Simulation summary

Within r²SCAN, NaSr2AlP3 [C2/m, monoclinic] is found to have a vibrational free energy (50 K) of 36 meV/atom, a vibrational free energy (100 K) of 32 meV/atom, a vibrational free energy (200 K) of 15 meV/atom, a vibrational free energy (298 K) of -13 meV/atom, a vibrational free energy (600 K) of -139 meV/atom and a vibrational free energy (1000 K) of -366 meV/atom.